DFT results

TiPt9Pd2 [P4/mmm] by HSEsol → N(E) within ~0.4 eV of EF 0.783 states/eV per atom
ScCuSrSe2S [Cmcm, orthorhombic], missing sulfur atom by r2SCAN with HSE06 band edges (remark: further charges may be stable) → emission FWHM at 300 K for hole capture in charge state +1 0.35 eV